First-principles data

MoV2N (P4/nmm) was studied in r2SCAN+SOC, where its density of states within about 0.2 eV of the Fermi energy equals 0.613 states/eV per atom.
Within DFT (PBEsol), the V2Mo3(10-11) surface (R-3m) (7.2 Å film) is found to have a density of states within about 0.2 eV of the Fermi energy of 1.147 states/eV per atom.
Within DFT-LDA, MnCoGa (I4mm) is found to have a density of states within about 0.2 eV of the Fermi energy of 1.154 states/eV per atom, an average band velocity magnitude at EF of 1.935 10⁵ m/s, a spin polarization near the Fermi level of -36.11 % and a max. atomic spin moment ms of 2.472 Bohr magnetons.
Within vdW-DF2, Y2SiAlC (P4/mmm) (on the lattice of Y2GaAlC) is found to have a density of states within about 0.2 eV of the Fermi energy of 0.525 states/eV per atom.
Au3AgZn2 (P4/mmm) was studied in HSE06 hybrid DFT (remark: doubtful: it relaxed to a cell whose proportions differ from the given one's by over 8%), where its density of states within about 0.2 eV of the Fermi energy equals 0.218 states/eV per atom, its second-order elastic constant C11 equals 110.7 GPa, its second-order elastic constant C12 equals 117.5 GPa, its second-order elastic constant C13 equals 123.7 GPa, its second-order elastic constant C33 equals 110.1 GPa and its second-order elastic constant C44 equals 51.14 GPa.
Within rMS-RPBEl, CaAuGa (Imm2) is found to have a density of states within about 0.2 eV of the Fermi energy of 0.472 states/eV per atom.
A thin film exposing the (11-20) face of LaY4Al2 (about 8 Å thick (on the ordered crystal's own axes), with Cd for the outermost Al) was studied in HSE12, where its density of states within about 0.2 eV of the Fermi energy equals 0.719 states/eV per atom.
Fe4Co5 (I4/mmm) was studied in EV93, where its density of states within about 0.2 eV of the Fermi energy equals 0.765 states/eV per atom, its spin polarization near the Fermi level equals -64.94 % and its max. atomic spin moment ms equals 2.733 Bohr magnetons.
Within r2SCAN-L, LaAuPdGe2 (I-4m2) is found to have a density of states within about 0.2 eV of the Fermi energy of 0.380 states/eV per atom.
MoTi3N4 (Pmmm) was studied in DFT (PBEsol), where its density of states within about 0.2 eV of the Fermi energy equals 0.497 states/eV per atom, its GH equals 160.6 GPa, its VRH-averaged elastic modulus E equals 412.4 GPa, its Poisson's ratio (Voigt–Reuss–Hill average) equals 0.284, its speed of sound (longitudinal, polycrystalline) equals 9.038 km s⁻¹ and its isotropic aggregate VS equals 4.965 km s⁻¹.
Within BEEF-vdW, YScNb2Ge2 (P4mm) is found to have a density of states within about 0.2 eV of the Fermi energy of 1.068 states/eV per atom.
Within r2SCAN meta-GGA, Mo5Cr (C2/m) (+1% uniaxial strain along [010], other dimensions held) is found to have a density of states within about 0.2 eV of the Fermi energy of 0.585 states/eV per atom, a strain energy of 2.086 meV atom⁻¹ and a uniaxial normal stress (compression negative) of 4.738 GPa.
Within DFT-LDA, Nb3Se2 (I4/mmm) (+2% biaxial strain in the (001) plane) is found to have a density of states within about 0.2 eV of the Fermi energy of 0.470 states/eV per atom.
Within MS-B86bl, Hg2PoTe (P4/mmm) (+1% uniaxial strain along [110]) is found to have a density of states within about 0.2 eV of the Fermi energy of 0.582 states/eV per atom, an average band velocity magnitude at EF of 8.379 10⁵ m/s, a strain energy of 0.794 meV atom⁻¹ and a uniaxial normal stress (compression negative) of 0.815 GPa.
ZnSe (P63/mmc) was studied in r2SCAN meta-GGA, where its density of states within about 0.2 eV of the Fermi energy equals 0.075 states/eV per atom.
Within SCAN+rVV10, NiAgPd2Au2 (P3m1) (on the lattice of NiAgPd2In2) is found to have a density of states within about 0.2 eV of the Fermi energy of 0.839 states/eV per atom, a spin polarization near the Fermi level of -74.29 % and a max. atomic spin moment ms of 0.755 Bohr magnetons.